NaCl-type cesium bromide (CsBr)
functional: PET-OMAD-S (machine-learned potential)
mean coefficient of linear thermal expansion at T = 300 K: 38.90 ppm/°C
Grüneisen coefficient at a temperature of 300 K: 1.581
Cp at 300 K: 52.28 J/(mol K)
absolute entropy at 298.15 K: 117.78 J/(mol K)
measured: CsBr (CsCl structure, Pm-3m): Grüneisen parameter = 2.026 (300 K); CsBr (Pm-3m): heat capacity = 52.9 J/(mol K) (298 K), standard entropy = 113.1 J/(mol K) (298 K); CsBr (cubic, Pm-3m): linear thermal expansion coefficient = 47 10⁻⁶/K (273 K)

cubic gallium antimonide (GaSb), at 1 GPa
functional: PET-OMAD-S (machine-learned potential)
mean coefficient of linear thermal expansion at T = 300 K: 5.200 ppm/°C
Grüneisen coefficient at a temperature of 300 K: 0.583
Cp at 300 K: 47.70 J/(mol K)
absolute entropy at 298.15 K: 78.20 J/(mol K)
measured: GaSb (F-43m) at ambient pressure: Grüneisen parameter = 0.75 (high-temperature value, thermal expansion), heat capacity = 11.6 cal/(mol K) (298 K, calorimetry), standard entropy = 18.18 cal/(mol K) (298.15 K); GaSb (cubic, F-43m) at ambient pressure: linear thermal expansion coefficient = 6.1 10⁻⁶/K (single crystal, 300 K)

rock-salt indium nitride (InN)
functional: PET-OMAD-S (machine-learned potential)
mean coefficient of linear thermal expansion at T = 300 K: 12.74 ppm/°C
Grüneisen coefficient at a temperature of 300 K: 2.338
Cp at 300 K: 43.72 J/(mol K)
absolute entropy at 298.15 K: 48.30 J/(mol K)
measured: InN (P63mc): heat capacity = 41.2 J/(mol K) (298 K), standard entropy = 10.4 cal/(mol K) (298.15 K); InN (wurtzite, P63mc): linear thermal expansion coefficient = 3.8 10⁻⁶/K (298 K)

Pt2SO (Fmmm, no. 69)
functional: r2SCAN meta-GGA
mean coefficient of linear thermal expansion at T = 300 K: 4.700 ppm/°C
Grüneisen coefficient at a temperature of 300 K: 0.955
Cp at 300 K: 83.64 J/(mol K)
absolute entropy at 298.15 K: 103.92 J/(mol K)

L12 TiAl3 (Pm-3m)
functional: PET-OMAD-S (machine-learned potential)
mean coefficient of linear thermal expansion at T = 300 K: 10.67 ppm/°C
Grüneisen coefficient at a temperature of 300 K: 1.307
Cp at 300 K: 89.88 J/(mol K)
absolute entropy at 298.15 K: 94.64 J/(mol K)
measured: TiAl3 (I4/mmm): linear thermal expansion coefficient = 14 10⁻⁶/K; TiAl3 (γ, I4/mmm): standard entropy = 94.6 J/(mol K) (298 K); TiAl3 (I4/mmm): heat capacity = 98.38 J/(mol K) (298 K)

SrYSi2 (Amm2, no. 38)
functional: DFT (PBEsol)
mean coefficient of linear thermal expansion at T = 300 K: 11.14 ppm/°C
Grüneisen coefficient at a temperature of 300 K: 1.292
Cp at 300 K: 95.20 J/(mol K)
absolute entropy at 298.15 K: 124.08 J/(mol K)

Y3ScS4 (Pm-3m, no. 221)
functional: DFT (PBEsol)
mean coefficient of linear thermal expansion at T = 300 K: 12.01 ppm/°C
Grüneisen coefficient at a temperature of 300 K: 1.933
Cp at 300 K: 188.24 J/(mol K)
absolute entropy at 298.15 K: 236.08 J/(mol K)

TaS4 (P4/mcc, no. 124)
functional: r2SCAN meta-GGA
mean coefficient of linear thermal expansion at T = 300 K: 10.55 ppm/°C
Grüneisen coefficient at a temperature of 300 K: 1.265
Cp at 300 K: 112.60 J/(mol K)
absolute entropy at 298.15 K: 126.90 J/(mol K)